First-principles data

crystal, space group, functional, result
Co2RuW, "I-4m2, #119", DFT (PBEsol), volume of the unit cell (8 atoms) 98.44 Å³
VSe, P63/mmc, DFT (r2SCAN), unit-cell volume (4 atoms) 73.68 Å³; volume per atom 18.42 Å³
Ca2KRbAs2, "P4mm, #99", rSCAN, cell volume V 205.8 Å³; number of atoms in the cell 6
HfMg2S3O, "Cm, #8", HSE12s, unit cell volume (14 atoms) 295.1 Å³; volume per atom 21.08 Å³